Calculated properties

silicon monoselenide (SiSe) [C2/m] by r2SCAN+rVV10 → cell volume per atom 26.2 Å^3/atom
La<sub>2</sub>Ni<sub>3</sub>Si<sub>2</sub> [P2<sub>1</sub>/c] by PBEsol → SC gap 0.11 meV, London penetration depth λ<sub>L</sub> 130 nm, superconducting coherence length 240 nm, electronic specific heat coefficient γ including electron-phonon enhancement 15 mJ/(K² mol of formula units), DOS at E<sub>F</sub> summed over both spin channels 0.62 per eV per atom, Drude plasma energy 1.8 eV
Sr<sub>2</sub>CaPt [Cmcm] by r2SCAN+rVV10 → second-order elastic constant C<sub>11</sub> 53.4 GPa, second-order elastic constant C<sub>12</sub> 15.6 GPa, second-order elastic constant C<sub>13</sub> 19.2 GPa, second-order elastic constant C<sub>22</sub> 37.1 GPa, second-order elastic constant C<sub>23</sub> 9.4 GPa, second-order elastic constant C<sub>33</sub> 43.6 GPa
trigonal SrMg<sub>2</sub>As<sub>2</sub>(0001) grown on rhombohedral Bi<sub>2</sub>Te<sub>3</sub>(0001) by r2SCAN+rVV10 → work of interfacial separation 0.46 J/m^2, closest atomic contact across the interface 2.97 Å
Fe6PtPdMn2 [P4mm] by r²SCAN → magnetization M 2.52 μB per atom
NbNi<sub>6</sub>In [P4/mmm] by r²SCAN → spectral width of the hyperbolic regime 0.00 eV, ⟨ε<sub>2</sub>^inter⟩ (800–2500 nm) 57
AuAl(110) surface [P2<sub>1</sub>/m], top layer Al, then Al and 2 Au by r²SCAN → mean tensile surface stress (τ<sub>11</sub> + τ<sub>22</sub>)/2 -0.1 N/m
Hf2TiGe2 [P4/mbm] by r²SCAN → N(E) within ~0.2 eV of E<sub>F</sub> 0.721 states/eV per atom
Fe<sub>3</sub>Rh<sub>4</sub>Ga [P4/mmm] by r²SCAN → computed band-gap energy 0.00 eV
CaPd<sub>2</sub>GeSi [I4mm] by r²SCAN → bulk modulus B<sub>0</sub> 106 GPa
Nb<sub>3</sub>V<sub>7</sub>O<sub>20</sub> [P1] by r²SCAN → shear modulus G 101 GPa, Young's modulus 261 GPa
MgCd2O3 [Cmc21], (100) surface, 5.3 Å film by LDA → computed band-gap energy 1.09 eV
MnCu<sub>7</sub> [I4/mmm] by r²SCAN → N(E) within ~0.4 eV of E<sub>F</sub> 0.328 states/eV per atom, maximum site-projected spin moment 3.943 μB
ZnHfN<sub>2</sub> [P3m1] by r²SCAN → CB to CB+1 separation ΔE at the CBM k-point 2.07 eV, closest approach in energy of the top valence band to the next lower band around the VBM 0.00 eV, minimum eigenvalue of the hole effective-mass tensor 0.44 m_e, maximum eigenvalue of the hole effective-mass tensor 1.61 m_e, abs(E<sub>v</sub>↑ − E<sub>v</sub>↓) 0.00 eV, energy separation to the next band at the valence band maximum 0.00 eV
Sc<sub>2</sub>MgAg<sub>2</sub>Au<sub>2</sub>In [P-4m2] by r²SCAN → imaginary part of the dielectric constant due to interband transitions at 3 eV 11, imaginary part of the dielectric constant due to interband transitions at 5 eV 8.8
La6NiW2O13Cl5 [P-1] by r2SCAN+rVV10 → cell volume per atom 15.3 Å^3/atom